{"formula": "(P4NHS4)(NH3)", "sg": "P1", "xc": "r2SCAN+D4", "conventional cell volume [Å³]": 242.1, "number of formula units Z": 1}
{"formula": "Au2CaBa3O4Cl2", "sg": "No. 6", "xc": "hybrid DFT (HSE06)", "conventional cell volume [Å³]": 291.3, "number of formula units Z": 1, "volume per atom [Å³]": 24.27}
{"formula": "RhZnSb", "sg": "F-43m", "xc": "DFT (r2SCAN)", "volume of the unit cell [Å³]": 224.4, "number of formula units Z": 4}
{"formula": "CuTa", "sg": "No. 166", "xc": "SevenNet-0 (machine-learned potential)", "unit-cell volume (hexagonal axes) [Å³]": 94.67, "number of atoms in the cell": 6}